tetragonal AlGaAs₂(100) [zincblende (110)] deposited on tetragonal AlInAs₂(112) [zincblende (110)], lattice match 3 by r²SCAN+rVV10 with dielectric-dependent hybrid r²SCAN band edges (remark: not checked against measurements) => band offset VBM(film) − VBM(substrate) -0.14 eV, band offset CBM(film) − CBM(substrate) 0.13 eV
trigonal Se(10-10) deposited on tetragonal MnF₂(100) by r²SCAN+rVV10 with HSE06 band edges => band offset VBM(film) − VBM(substrate) 1.33 eV, band offset CBM(film) − CBM(substrate) -1.92 eV
I-42d CuAlTe2(110) on F-43m GaSb(110) by r²SCAN+rVV10 with HSE06 band edges => band offset VBM(film) − VBM(substrate) -0.70 eV
tetragonal Ga₂AsP(100) [zincblende (110)] deposited on orthorhombic perovskite BaTiO₃(010) by r²SCAN+rVV10 with HSE06 band edges => band offset VBM(film) − VBM(substrate) 3.45 eV, band offset CBM(film) − CBM(substrate) 1.70 eV
rhombohedral double perovskite Ba₂BiSbO₆(10-14) deposited on cubic HfPdSn(110) by r²SCAN+rVV10 with HSE06 band edges => band offset VBM(film) − VBM(substrate) -2.08 eV
tetragonal RbAgO(110) deposited on triclinic HfZrO₄(001) [baddeleyite (001)] by r²SCAN+rVV10 with HSE06 band edges => band offset VBM(film) − VBM(substrate) 0.58 eV, band offset CBM(film) − CBM(substrate) -1.90 eV
tetragonal ScPO₄(110) deposited on rhombohedral Ga₂O₃(01-12) by r²SCAN+rVV10 with HSE06 band edges => band offset VBM(film) − VBM(substrate) -0.527 eV, band offset CBM(film) − CBM(substrate) 1.55 eV
P63mc ZnO(10-10) on 4H SiC(11-20) by r²SCAN+rVV10 with HSE06 band edges => band offset VBM(film) − VBM(substrate) -1.78 eV, band offset CBM(film) − CBM(substrate) -2.40 eV
tetragonal CdZnTe₂(001) [zincblende (100)] deposited on rhombohedral LaCuO₂(01-12) by r²SCAN+rVV10 with HSE06 band edges => band offset VBM(film) − VBM(substrate) 1.55 eV, band offset CBM(film) − CBM(substrate) -0.74 eV
cubic SrTiO₃(100) deposited on cubic FeS₂(100) by r²SCAN+rVV10 with HSE06 band edges => band offset VBM(film) − VBM(substrate) -0.0596 eV, band offset CBM(film) − CBM(substrate) 1.04 eV
tetragonal SnO(001) deposited on cubic Si(100) by r²SCAN+rVV10 with HSE06 band edges => band offset VBM(film) − VBM(substrate) 0.428 eV, band offset CBM(film) − CBM(substrate) -0.446 eV
rhombohedral CaPdF₆(01-12) deposited on α-SeO₂(100) by r²SCAN+rVV10 with HSE06 band edges => band offset VBM(film) − VBM(substrate) -0.932 eV, band offset CBM(film) − CBM(substrate) -1.51 eV